{"formula": "Tl2MnF5·H2O", "sg": "Cmcm, No. 63", "xc": "r²SCAN+U+rVV10", "field gradient Vzz (Tl) [×10²¹ V/m²]": -2.78, "field gradient's asymmetry (Tl)": 0.49, "field gradient Vzz (Mn) [×10²¹ V/m²]": -6.53, "field gradient's asymmetry (Mn)": 0.13, "quadrupole coupling size (Mn) [MHz]": 52.1, "highest NQR line (Mn) [MHz]": 15.6}